Compound, Space group, Theory, Remark, Result
Co8Ge, I4/mmm, PET-OMat-S (machine-learned potential), -, volume of the conventional unit cell (18 atoms) 200.0 Å³
Fe3Ag3Sb2, P4mm, MACE-MPA-0 (machine-learned potential), -, volume of the conventional unit cell 137.4 Å³; number of formula units Z 1
MgPbSn4Se3S3, P2/m, r²SCAN, -, volume of the conventional unit cell (Z = 1) 307.3 Å³
GdTiNbN4, Amm2, r²SCAN, -, volume of the conventional unit cell (Z = 4) 323.7 Å³
Y3SiN, Cmcm, PBEsol, -, volume of the conventional unit cell 403.0 Å³; number of formula units Z 4; volume per atom 20.15 Å³
Mg3CdZn4Te8, P3m1, PBEsol, -, volume of the conventional unit cell 490.5 Å³; number of formula units Z 1
MnV2Co6Ge3, Immm, r²SCAN, -, volume of the conventional unit cell (Z = 2) 281.1 Å³
rock-salt ScN, Fm-3m, AM05, -, volume of the conventional unit cell (Z = 4) 89.35 Å³
Sc4InC2As, P-6m2, r²SCAN, -, volume of the conventional unit cell (8 atoms) 139.6 Å³
TiSiC2, R3m, PBEsol, -, "volume of the conventional unit cell (hexagonal axes, 12 atoms) 139.1 Å³"
C5Bi4, R3c, PBEsol+D3(BJ), doubtful: it relaxed to a cell whose proportions differ from the given one's by over 8%, "volume of the conventional unit cell (hexagonal axes, Z = 6) 927.4 Å³"
Zn6MnO8, Fm-3m, PBE+U, -, volume of the conventional unit cell 609.6 Å³; number of atoms in the cell 60
CaCoNiSi2, I-4m2, PBEsol, -, volume of the conventional unit cell (10 atoms) 146.9 Å³
MnFe3P2, Pm, r²SCAN, -, volume of the conventional unit cell (18 atoms) 204.3 Å³; volume per atom 11.35 Å³
SrO3, Aea2, PET-OMAD-S (machine-learned potential), -, volume of the conventional unit cell (Z = 4) 224.1 Å³
In3P2As, P3m1, r²SCAN, -, volume of the conventional unit cell 159.2 Å³; number of atoms in the cell 6
BaAgPb, P-6m2, r²SCAN, -, volume of the conventional unit cell (Z = 2) 191.7 Å³
ZrNbO4F, P222_1, PBEsol, -, volume of the conventional unit cell (14 atoms) 184.6 Å³
Cd4SeTe3, P-4m2, PBEsol, doubtful, volume of the conventional unit cell 261.2 Å³; number of formula units Z 1
Ti4Pd3PtGe4, P-43m, HSE06, -, volume of the conventional unit cell 206.2 Å³; number of atoms in the cell 12; volume per atom 17.18 Å³
Ba2InBS5, Pmc2_1, r²SCAN, -, volume of the conventional unit cell (Z = 2) 473.0 Å³; volume per atom 26.28 Å³
sodium tetrahydrogallate, Cmcm, r²SCAN, -, volume of the conventional unit cell (Z = 4) 312.2 Å³; volume per atom 13.01 Å³
Li5NbSi2O9·H2O, P1, r²SCAN, -, volume of the conventional unit cell (Z = 1) 188.0 Å³; volume per atom 9.400 Å³
In2GaAlP4, Pm, PET-OMAD-S (machine-learned potential), -, volume of the conventional unit cell 182.3 Å³; number of atoms in the cell 8